gallium arsenate (GaAsO4) [Cmmm, orthorhombic] by r2SCAN, quasi-harmonic to first order, at constant pressure, with the electrons' part, if any -> r2SCAN-calculated heat capacity Cp at 300 K 105.0 J/(mol K) [measured: GaAsO4 (P3121): heat capacity = 118.26 J/(mol K) (298 K)]
SrYScTe4 [P2/m] by r2SCAN, quasi-harmonic to first order, at constant pressure, with the electrons' part, if any -> r2SCAN-calculated heat capacity Cp at 300 K 172.2 J/(mol K)
Mn8Sn5 [Pnma, orthorhombic] by r2SCAN, quasi-harmonic to first order, at constant pressure, with the electrons' part, if any -> r2SCAN-calculated heat capacity Cp at 300 K 324 J/(mol K)
MgZn2BeO4 [I-42m, tetragonal] by r2SCAN, quasi-harmonic to first order, at constant pressure, with the electrons' part, if any -> r2SCAN-calculated heat capacity Cp at 300 K 144.8 J/(mol K)